Simulation summary

Compound & Space group & Theory & Remark & Result \\
\hline
VSi3 & Pm-3n & PW91 & another spin order may be lower & net magnetic moment per formula unit 1.29 μB \\
CuNa$_4$F$_5$ & R$\bar{3}$m, No. 166 & r²SCAN+rVV10 & - & magnetic moment 0.00 μB/formula unit \\
RuV$_2$TiO$_6$ & R3, No. 146 & r²SCAN+rVV10 & another spin order may be lower & total spin moment 4.0 μB per formula unit \\
C$_{18}$H$_{12}$O$_{14}$Yb$_2$ & P$\bar{1}$, No. 2 & r²SCAN+rVV10 & - & net moment 0.00 μB/formula unit \\
AuCrSnTe5 & Cmmm & r²SCAN+rVV10 & - & total spin moment per formula unit 0.00 μB \\
Zr5VN6 & C2/m & DFT-r2SCAN & another spin order may be lower & total spin moment 2.04 μB per formula unit \\
PdCoRb$_2$Cl$_6$ & P4/mmm, No. 123 & r²SCAN+U+rVV10 & - & magnetic moment per formula unit 0.00 μB \\
Nb$_2$InO$_6$ & P4$_2$/mnm, No. 136 & DFT-r2SCAN & the magnetic order is undecided & net moment 0.98 μB/formula unit \\
Pt$_8$Mo$_2$WCr & I4/mmm, No. 139 & TPSS & another spin order may be lower & net magnetic moment 0.92 μB/formula unit \\
RhY$_3$Si$_3$ & C2/m, No. 12 & r²SCAN+rVV10 & - & magnetic moment per formula unit 0.00 μB \\
CoFeLa$_2$Ge$_2$C & Cm, No. 8 & DFT-r2SCAN & - & magnetic moment 0.00 μB per formula unit \\
In$_4$V$_2$Ca & I4/mmm, No. 139 & r²SCAN+rVV10 & not the ground state & total magnetic moment 4.39 μB per formula unit \\
V$_2$NbS$_4$ & P2$_1$/m, No. 11 & DFT-r2SCAN & - & total spin moment 0.00 μB per formula unit \\
CdCaO$_2$ & Pmmm, No. 47 & DFT-HSE06 & - & magnetic moment per formula unit 0.00 μB \\
SnRhMg$_3$ & Cmcm, No. 63 & DFT-r2SCAN & - & net magnetic moment per formula unit 0.00 μB \\
BiRhTb & P$\bar{6}$2m, No. 189 & DFT-r2SCAN & 4f moments left out & total spin moment 0.00 μB per formula unit \\
K16LiCaV8Mn6H48 & Fm-3m & r²SCAN+rVV10 & - & net moment per formula unit 41.00 μB \\
Co2FeAl & Fm-3m & revPBE & - & net moment 5.00 μB per formula unit \\
Mg3VBr8 & R-3m & r²SCAN+U+rVV10 & - & total spin moment per formula unit 0.00 μB \\
Fe4O5 & I4/m & DFT-PBEsol & other calculations of this phase find no net moment & net moment 16.67 μB/formula unit \\
Cu$_6$Pd$_2$Ni & C2/m, No. 12 & DFT-r2SCAN & - & magnetic moment per formula unit 0.00 μB \\
Sn$_2$MnCaBr$_8$ & P2/m, No. 10 & r²SCAN+U+rVV10 & - & net moment per formula unit 0.00 μB \\
melilite-type CuSr$_2$Si$_2$O$_7$ & - & r²SCAN+D4 & other calculations of this phase find no net moment & total spin moment 1.00 μB per formula unit \\
Cu2YBiO6 & R3 & PBEsol+U & doubtful: the run may have ended in a false, metastable or unconverged electronic or spin state & total spin moment 0.10 μB per formula unit \\
MnWP$_2$ & P$\bar{3}$m1, No. 164 & DFT-r2SCAN & - & net moment per formula unit 0.00 μB \\
Cr$_2$Al$_4$O$_9$ & P$\bar{3}$c1, No. 165 & r²SCAN+U & - & net magnetic moment 0.00 μB per formula unit \\
CoNi9Ge2 & P4/mmm & DFT-r2SCAN & - & magnetic moment per formula unit 5.33 μB \\
Au2O3Se3S & P1 & r²SCAN+rVV10 & - & total magnetic moment per formula unit 0.00 μB \\
CoNaF$_6$ & R$\bar{3}$, No. 148 & DFT-PBEsol & another spin order may be lower & magnetic moment per formula unit 2.0 μB \\
Cd$_2$Cs$_2$Te$_3$ & C2/c, No. 15 & r²SCAN+rVV10 & - & total magnetic moment 0.00 μB/formula unit \\
GaTl$_3$Ni$_4$Mn$_4$Nb$_4$ & P$\bar{4}$3m, No. 215 & HISS & not the ground state & magnetic moment 14.67 μB/formula unit \\
CoCrTe & F-43m & DFT-r2SCAN & - & magnetic moment 3.0 μB/formula unit \\